Computed values

monoclinic Bi3InO5Te (space group Pc, #7); r2SCAN+rVV10; unit-cell volume: 359.8 Å³; number of formula units Z: 2
tetragonal ThMo2O8 (space group I4/m, #87); DFT (r2SCAN); volume of the conventional unit cell (22 atoms): 420.6 Å³
monoclinic HgMoO4 (space group C2/c, #15); vdW-DF3-opt1; unit cell volume (Z = 4): 326.5 Å³; volume per atom: 13.61 Å³
rhombohedral Sc4Tl3InSe8 (space group R-3m, #166); MACE-MPA-0 (machine-learned potential); unit cell volume (hexagonal axes, 48 atoms): 1270 Å³; volume per atom: 26.46 Å³